Calculated properties

compound & symmetry & system & method & volume per atom [Å^3/atom] \\
\hline
orthorhombic ordered Si$_{0.5}$Ge$_{0.5}$ & Imm2, orthorhombic & -1.6% biaxial strain in the (001) plane & PET-OMat-S (machine-learned potential) & 22.7 \\
orthorhombic Sc$_2$Al$_2$AsS$_3$ & Imm2, orthorhombic & - & PET-OMAD-S (machine-learned potential) & 17.8 \\